Computed values

At the DFT (LDA) level, Sr₂Fe₃O₅ in No. 65 (remark: doubtful: it includes the strain energy of another functional's geometry) shows a heat of formation of -2.04 eV/atom.

At the DFT (r2SCAN) level, Fe₂Co₂NiIrAl₂ in No. 115 shows a heat of formation of -0.46 eV/atom.

At the DFT (r2SCAN) level, SrPd₄Sb₂ in No. 136 shows a heat of formation of -0.67 eV/atom.

At the PET-OMat-S (machine-learned potential) level, YAu₂Si₂ in No. 139 shows a heat of formation of -0.59 eV/atom.

According to DFT (r2SCAN), ZnPdTeO₆ in No. 163 has a heat of formation of -1.00 eV/atom.

At the DFT (PBEsol) level, Sn₃PbSe₂Te₂ in No. 42 shows a heat of formation of -0.35 eV/atom.

At the WC level, TiIrRhAl6 in P4mm (remark: doubtful: it includes the strain energy of another functional's geometry) shows a heat of formation of -0.46 eV/atom.

According to r2SCAN+SOC, VHfWC3 in P-3m1 has a heat of formation of -0.49 eV/atom.

At the DFT (r2SCAN) level, the random-alloy phase of Ca₀.₅Y₀.₅PtGe₂ in No. 71 shows a heat of formation of -0.86 eV/atom.

According to DFT (r2SCAN), BaLa₄Cu₅O₁₂ in No. 83 has a heat of formation of -2.31 eV/atom.

According to DFT (r2SCAN), Cu6Zn3Al in P21/m has a heat of formation of -0.13 eV/atom.

According to rev-vdW-DF2, Na₂LiGaF₆ in No. 225 has a heat of formation of -2.81 eV/atom.

According to MACE-MPA-0 (machine-learned potential), NiSnSb₂ in No. 156 has a heat of formation of 0.07 eV/atom.

According to DFT (r2SCAN), Sc₆Ru₅Sn in No. 71 has a heat of formation of -0.63 eV/atom.

According to BEEF-vdW, YCuW2O8 in P-1 has a heat of formation of -2.32 eV/atom.

According to MACE-MPA-0 (machine-learned potential), ZnSi₂O₅ in No. 15 has a heat of formation of -2.50 eV/atom.

According to DFT (PBEsol), Y2Cu3Zn in Cm has a heat of formation of -0.29 eV/atom.

According to DFT (r2SCAN), AgV₃O₈ in No. 11 has a heat of formation of -2.23 eV/atom.

According to r2SCAN+rVV10, CsZn₂PuBr₈ in No. 148 has a heat of formation of -1.49 eV/atom.

At the r2SCAN+rVV10 level, La₅Si₂Sb₂ in No. 64 shows a heat of formation of -1.08 eV/atom.

According to DFT (r2SCAN), HfSTe in No. 12 (remark: doubtful: it includes the strain energy of another functional's geometry) has a heat of formation of -1.38 eV/atom.

At the DFT (r2SCAN) level, Ta5NbIr2 in P-4m2 shows a heat of formation of -0.53 eV/atom.

At the r2SCAN+U level, SrLaCuGaO₅ in No. 9 shows a heat of formation of -2.58 eV/atom.

At the r2SCAN+U level, Cu₂FeRh₃O₇ in No. 160 shows a heat of formation of -1.04 eV/atom.

At the r2SCAN+rVV10 level, Ca₃MgO in No. 221 shows a heat of formation of -1.27 eV/atom.

At the DFT (r2SCAN) level, IrPt₂Al₂ in No. 164 shows a heat of formation of -0.85 eV/atom.

At the DFT (r2SCAN) level, CrCo₂Rh₉ in No. 123 shows a heat of formation of -0.04 eV/atom.

According to r2SCAN+rVV10, C₁₄H₁₈Cl₂HgN₂ in No. 117 has a heat of formation of -0.15 eV/atom.

According to WC, MgCo2In in P4/mmm (remark: doubtful: it includes the strain energy of another functional's geometry) has a heat of formation of 0.17 eV/atom.

At the DFT (r2SCAN) level, Y₂Sc₂Si₂N in No. 139 shows a heat of formation of -1.23 eV/atom.

According to DFT (r2SCAN), MnRhAl₂ in No. 123 has a heat of formation of -0.71 eV/atom.

At the LAK level, Rh₂Si in No. 62 shows a heat of formation of -0.72 eV/atom.